crystal & symmetry & functional & result \\
\hline
double perovskite NaLa2TaO6 & - & r2SCAN & density-of-states mass of conduction electrons 3.8 m_e; effective density of states in the conduction band at 300 K 1.9e+20 cm^-3; gap to the next-higher conduction band 0.00 eV; effective mass of a hole (m*h) 4.7 m_e; m*_DOS,h 10 m_e; 300 K effective density of valence-band states NV 8.4e+20 cm^-3 \\
C8H16Cl2N4O2 & P21 & r2SCAN+rVV10 & density-of-states mass of conduction electrons 3.7 m_e; effective density of states in the conduction band at 300 K 1.8e+20 cm^-3; gap to the next-higher conduction band 0.38 eV; effective mass of a hole (m*h) 17 m_e; m*_DOS,h 19 m_e; 300 K effective density of valence-band states NV 2.1e+21 cm^-3 \\
TaVIr2Ge2 & Pm, #6 & r2SCAN & density-of-states mass of conduction electrons 0.47 m_e; effective density of states in the conduction band at 300 K 8.1e+18 cm^-3; gap to the next-higher conduction band 0.10 eV; effective mass of a hole (m*h) 0.82 m_e; m*_DOS,h 1.4 m_e; 300 K effective density of valence-band states NV 4.3e+19 cm^-3 \\
LiTlPuBr6 & P-31c, #163 & r2SCAN+rVV10 & density-of-states mass of conduction electrons 15 m_e; effective density of states in the conduction band at 300 K 1.5e+21 cm^-3; separation between the lowest conduction band and the next one of the same spin 0.00 eV; separation between the spin-up and spin-down conduction band minima 1.17 eV; effective mass of a hole (m*h) 1.0 m_e; m*_DOS,h 0.62 m_e \\
C4H8F2O6Pb2S2 & C2/c, #15 & r2SCAN+rVV10 & density-of-states mass of conduction electrons 6.3 m_e; effective density of states in the conduction band at 300 K 4e+20 cm^-3; gap to the next-higher conduction band 0.00 eV; effective mass of a hole (m*h) 3.1 m_e; m*_DOS,h 4.6 m_e; 300 K effective density of valence-band states NV 2.5e+20 cm^-3 \\
VF3 & C2/c, #15 & r2SCAN+U & density-of-states mass of conduction electrons 11 m_e; effective density of states in the conduction band at 300 K 9.5e+20 cm^-3; separation between the lowest conduction band and the next one of the same spin 0.19 eV; separation between the spin-up and spin-down conduction band minima 1.21 eV; effective mass of a hole (m*h) 7.8 m_e; m*_DOS,h 6.3 m_e \\
TbPaMoO6 & P4_2nm, #102 & r2SCAN & density-of-states mass of conduction electrons 5.9 m_e; effective density of states in the conduction band at 300 K 3.6e+20 cm^-3; separation between the lowest conduction band and the next one of the same spin 0.00 eV; separation between the spin-up and spin-down conduction band minima 0.74 eV; effective mass of a hole (m*h) 12 m_e; m*_DOS,h 5.6 m_e \\
InSnO2F & P4mm, #99 & r2SCAN+rVV10 & density-of-states mass of conduction electrons 0.42 m_e; effective density of states in the conduction band at 300 K 6.8e+18 cm^-3; gap to the next-higher conduction band 2.56 eV; effective mass of a hole (m*h) 1.8 m_e; m*_DOS,h 3.5 m_e; 300 K effective density of valence-band states NV 1.7e+20 cm^-3 \\
ordered Sr0.5Ca1.5LaSbO6 & P1, #1 & r2SCAN & density-of-states mass of conduction electrons 0.63 m_e; effective density of states in the conduction band at 300 K 1.3e+19 cm^-3; gap to the next-higher conduction band 0.20 eV; effective mass of a hole (m*h) 5.4 m_e; m*_DOS,h 6.6 m_e; 300 K effective density of valence-band states NV 4.3e+20 cm^-3 \\
Fr2Se2 & Immm, #71 & r2SCAN+rVV10 & density-of-states mass of conduction electrons 0.93 m_e; effective density of states in the conduction band at 300 K 2.2e+19 cm^-3; gap to the next-higher conduction band 1.43 eV; effective mass of a hole (m*h) 1.3 m_e; m*_DOS,h 1.3 m_e; 300 K effective density of valence-band states NV 3.8e+19 cm^-3 \\
Na2SnAs2Se6 & P-3, #147 & r2SCAN+rVV10 & density-of-states mass of conduction electrons 0.28 m_e; effective density of states in the conduction band at 300 K 3.8e+18 cm^-3; gap to the next-higher conduction band 1.61 eV; effective mass of a hole (m*h) 1.3 m_e; m*_DOS,h 4.5 m_e; 300 K effective density of valence-band states NV 2.4e+20 cm^-3 \\
K2Cd(CO3)2 & R-3m, #166 & r2SCAN & density-of-states mass of conduction electrons 0.63 m_e; effective density of states in the conduction band at 300 K 1.3e+19 cm^-3; gap to the next-higher conduction band 1.96 eV; effective mass of a hole (m*h) 2.3 m_e; m*_DOS,h 3.0 m_e; 300 K effective density of valence-band states NV 1.3e+20 cm^-3 \\
KLuO2 & R-3m, #166 & r2SCAN & density-of-states mass of conduction electrons 1.5 m_e; effective density of states in the conduction band at 300 K 4.4e+19 cm^-3; gap to the next-higher conduction band 2.03 eV; effective mass of a hole (m*h) 1.7 m_e; m*_DOS,h 3.5 m_e; 300 K effective density of valence-band states NV 1.7e+20 cm^-3 \\
Rb3VF6 & C2/m & r2SCAN+U & density-of-states mass of conduction electrons 22 m_e; effective density of states in the conduction band at 300 K 2.5e+21 cm^-3; separation between the lowest conduction band and the next one of the same spin 1.86 eV; separation between the spin-up and spin-down conduction band minima 1.25 eV; m*_DOS,h 21 m_e; 300 K effective density of valence-band states NV 2.5e+21 cm^-3 \\
Yb5Ru2O12 & C2/m, #12 & r2SCAN & density-of-states mass of conduction electrons 20 m_e; effective density of states in the conduction band at 300 K 2.2e+21 cm^-3; separation between the lowest conduction band and the next one of the same spin 0.00 eV; separation between the spin-up and spin-down conduction band minima 0.32 eV; effective mass of a hole (m*h) 3.5 m_e; m*_DOS,h 6.8 m_e \\
C20H28S4 & P-1 & r2SCAN+rVV10 & density-of-states mass of conduction electrons 2.1 m_e; effective density of states in the conduction band at 300 K 7.5e+19 cm^-3; gap to the next-higher conduction band 0.99 eV; effective mass of a hole (m*h) 1.8 m_e; m*_DOS,h 3.4 m_e; 300 K effective density of valence-band states NV 1.5e+20 cm^-3 \\
TlCoCl4 & P-1, #2 & r2SCAN+U+rVV10 & density-of-states mass of conduction electrons 13 m_e; effective density of states in the conduction band at 300 K 1.2e+21 cm^-3; separation between the lowest conduction band and the next one of the same spin 0.00 eV; effective mass of a hole (m*h) 5.4 m_e; m*_DOS,h 6.2 m_e; 300 K effective density of valence-band states NV 3.9e+20 cm^-3 \\
KPdCr2O8 & P-3, #147 & r2SCAN & density-of-states mass of conduction electrons 8.1 m_e; effective density of states in the conduction band at 300 K 5.8e+20 cm^-3; separation between the lowest conduction band and the next one of the same spin 0.02 eV; effective mass of a hole (m*h) 3.1 m_e; m*_DOS,h 6.8 m_e; 300 K effective density of valence-band states NV 4.5e+20 cm^-3 \\
Bi2Si3O9 & P6_3/m, #176 & r2SCAN & density-of-states mass of conduction electrons 1.1 m_e; effective density of states in the conduction band at 300 K 2.8e+19 cm^-3; gap to the next-higher conduction band 0.87 eV; effective mass of a hole (m*h) 2.1 m_e; m*_DOS,h 2.1 m_e; 300 K effective density of valence-band states NV 7.6e+19 cm^-3 \\
(NH4)2C6O8N6 & C2/m & r2SCAN+rVV10 & density-of-states mass of conduction electrons 2.3 m_e; effective density of states in the conduction band at 300 K 8.9e+19 cm^-3; gap to the next-higher conduction band 0.61 eV; effective mass of a hole (m*h) 1.4 m_e; m*_DOS,h 1.4 m_e; 300 K effective density of valence-band states NV 4.2e+19 cm^-3 \\
In2VO5 & Pna2_1, #33 & r2SCAN+U & density-of-states mass of conduction electrons 3.7 m_e; effective density of states in the conduction band at 300 K 1.8e+20 cm^-3; separation between the lowest conduction band and the next one of the same spin 0.00 eV; separation between the spin-up and spin-down conduction band minima 0.14 eV; effective mass of a hole (m*h) 5.3 m_e; m*_DOS,h 4.4 m_e \\
Rb2B2Se7 & C2/c, #15 & r2SCAN+rVV10 & density-of-states mass of conduction electrons 2.5 m_e; effective density of states in the conduction band at 300 K 9.7e+19 cm^-3; gap to the next-higher conduction band 0.09 eV; effective mass of a hole (m*h) 2.3 m_e; m*_DOS,h 3.1 m_e; 300 K effective density of valence-band states NV 1.4e+20 cm^-3 \\
NaBaSbS3 & P2_1/c, #14 & r2SCAN+rVV10 & density-of-states mass of conduction electrons 1.8 m_e; effective density of states in the conduction band at 300 K 6e+19 cm^-3; gap to the next-higher conduction band 0.00 eV; effective mass of a hole (m*h) 1.3 m_e; m*_DOS,h 1.4 m_e; 300 K effective density of valence-band states NV 4e+19 cm^-3 \\
Bi2SbS4Cl & C2/m, #12 & r2SCAN+rVV10 & density-of-states mass of conduction electrons 0.17 m_e; effective density of states in the conduction band at 300 K 1.7e+18 cm^-3; gap to the next-higher conduction band 0.80 eV; effective mass of a hole (m*h) 0.29 m_e; m*_DOS,h 0.44 m_e; 300 K effective density of valence-band states NV 7.3e+18 cm^-3 \\